DFT results

Task: estimate the mBEEF result for Mg3MnSn2Br18 in P-1 (remark: another spin order may be lower).
Answer: magnetic moment 3.00 μB/formula unit

Q: What does r²SCAN+U give for Ba3Fe2TiO8 in Ama2, no. 40?
A: The magnetic moment is 0.00 μB/formula unit.

Q: What does HSE06 give for Co2Ag in P-3m1, no. 164 (remark: another spin order may be lower)?
A: The magnetic moment is 4.09 μB/formula unit.

Task: estimate the r2SCAN result for LaAuRuO4 in P21/m.
Answer: magnetic moment 0.00 μB/formula unit